Calculated properties

Formula & Symmetry & Case & Method & Remark & Result \\
\hline
MnO4V & Imma & (0 0 1) slab & r²SCAN+U & - & energy of adsorption Ead of H bound to an anion -0.95 eV \\
Ga2Ge2O7 & P2_1/c & free holes & HSE06 with spin–orbit coupling & - & largest ratio of power factor to scattering time at 300 K 31 ×10¹⁰ W/(m K² s); largest ratio of power factor to scattering time at 600 K 35 ×10¹⁰ W/(m K² s); largest ratio of power factor to scattering time at 900 K 34 ×10¹⁰ W/(m K² s) \\
Al2C3N6 & R-3c & N-site Si (Si_N) & r²SCAN with HSE06 band edges & further charges may be stable & (+/3+) transition level above the valence band 2.30 eV; (+/3+) transition level below the conduction band 1.87 eV; (0/+) donor level above the valence band 2.42 eV; (0/+) donor level below the conduction band 1.75 eV; (-/0) acceptor level above the valence band 3.13 eV; (-/0) acceptor level below the conduction band 1.04 eV \\
Al2Ni4Zr3 & C2/m & - & r²SCAN & - & interband ε2 at 3 eV 13; interband ε2 at 5 eV 8.5 \\
Gd2S5Sn & Pbam & - & r²SCAN shifted to the HSE06 gap & - & calculated energy difference ΔE (absorption onset minus band gap) 0.38 eV; direct absorption onset at α = 10 μm⁻¹ 2.41 eV; linear absorption coefficient (direct transitions, 589 nm) 3.5 per μm; photovoltaic efficiency limit of a 0.5 μm film from direct optical transitions 20.7 % \\
Ga3Mg3Pd2Pt & P-62m & - & OFR2 & - & DOS near EF (about ±0.2 eV) 0.402 states/eV per atom \\
HgMgS4Zn2 & I-42m & - & GW (G0W0 from r²SCAN) & - & calculated bandgap 3.06 eV \\
RbTlMgCl4 & P21/m & - & r²SCAN+rVV10 & - & conduction-band effective mass 0.80 m₀ \\
antifluorite ORb2 & - & at 1 GPa & PBEsol & - & calculated lowest direct bandgap 2.383 eV \\
Al2NiZr2 & C2/c & - & r²SCAN & - & avg. Bader vol. (Zr) 16.5 Å^3; avg. Bader vol. (Ni) 23.1 Å^3; avg. Bader vol. (Al) 15.7 Å^3 \\
Ga6RuY2 & P-3m1 & - & r²SCAN & - & interband ε2 at 0.5 eV 64; interband ε2 at 0.75 eV 69; interband ε2 at 1 eV 42; interband ε2 at 1.25 eV 31; interband ε2 at 1.5 eV 29; interband ε2 at 2 eV 23 \\
Ag2In & I4_1/amd & (0 0 1) slab, 12.6 Å film & r²SCAN & - & DOS near EF (about ±0.2 eV) 0.349 states/eV per atom \\
P-3m1 CaZn2P2 (10-11)/P4_2/mnm SnO2 (100) heterointerface & - & - & r²SCAN+rVV10 with HSE06 band edges & - & valence band offset of the film with respect to the substrate 3.39 eV; conduction band offset of the film with respect to the substrate 2.04 eV \\
Ba2Pd4PtSn3 & P-4m2 & - & r²SCAN & - & principal component of the electric field gradient at the barium site -0.61 ×10²¹ V/m²; ηQ(Ba) 0.55; Ba quadrupolar coupling magnitude 3.50 MHz; max. NQR freq. (Ba) 1.83 MHz \\
ZrTiIr & Pnma & - & r²SCAN & - & principal component of the electric field gradient at the zirconium site -3.23 ×10²¹ V/m²; ηQ(Zr) 0.20; Zr quadrupolar coupling magnitude 13.7 MHz; max. NQR freq. (Zr) 4.09 MHz; principal component of the electric field gradient at the titanium site 2.42 ×10²¹ V/m²; ηQ(Ti) 0.66 \\
Cl6CrV2 & P-1 & - & r²SCAN+U+rVV10 & - & E above hull 6 meV/atom; ρ 3.10 g/cm^3 \\